Hf3Zr3AlSb2 (space group No. 189) / DFT-r2SCAN / resistivity times mean free path along worst axis 85.8 ×10⁻¹⁶ Ω m²